1. monoclinic NiMnCl4 in #10: r²SCAN+U+rVV10 a-axis hole effective mass 2.1 m₀, hole effective mass along the b axis 2.5 m₀